Calculated properties

We ran r2SCAN+SOC on negative charge carriers (e⁻) in gallium sesquitelluride (space group Cc) (remark: The undoped crystal's own electrons and holes change the coefficient by 10 μV/K or more up to 10¹⁸ per cm³ at 900 K, and the second set's often at heavier doping and lower temperature too. Those values hang on the gap, and on giving electrons and holes the same relaxation time. r2SCAN usually makes a gap too narrow. HSE06 gives these bands a gap of 1.15 eV) and found that its maximum PF/τ at 300 K is 13 ×10¹⁰ W/(m K² s), its maximum PF/τ at 600 K is 42 ×10¹⁰ W/(m K² s) and its maximum PF/τ at 900 K is 73 ×10¹⁰ W/(m K² s).
When La3Rh9GeB2 (space group P-3m1) is calculated with DFT (r2SCAN), the Ge 4s electron count per atom (filled states) is 1.3, the occupied Ge 4s band center relative to the Fermi level is -9.71 eV, the Ge 4p electron count per atom (filled states) is 2.8, the occupied Ge 4p band center relative to the Fermi level is -3.72 eV, the B 2p electron count per atom (filled states) is 2.3 and the occupied B 2p band center relative to the Fermi level is -4.37 eV.